Calculations on hexagonal cesium platinum sulfide Cs6PtS2 in P-62m with r²SCAN+rVV10 yield a volume of the unit cell of 348.6 Å³ and a number of formula units Z of 1.
With PET-OMAD-S (machine-learned potential), we obtain for cubic beryllium mercury sulfide BeHg3S4 in P-43m a volume of the unit cell of 175.0 Å³ and a number of formula units Z of 1.
With DFT (r2SCAN), we obtain for cubic tantalum oxide TaO2 in Pa-3 a volume of the unit cell (Z = 4) of 128.4 Å³.
Calculations on monoclinic HfZr2Se3Te3 in Cm with rev-vdW-DF2 yield a volume of the unit cell (18 atoms) of 499.1 Å³.
With hybrid DFT (HSE06), we obtain for tetragonal MgTaZn intermetallic in P4/nmm a volume of the unit cell of 106.1 Å³ and a number of formula units Z of 2.
With OFR2, we obtain for SrCd6Zn4 in P-6m2 a volume of the unit cell of 225.4 Å³ and a number of formula units Z of 1.
Calculations on monoclinic Gd3CI3 in P21/m with r²SCAN+rVV10 yield a volume of the unit cell (Z = 2) of 401.2 Å³.
With MS2, we obtain for trigonal RbGaAsH in P3m1 a volume of the unit cell (4 atoms) of 92.27 Å³.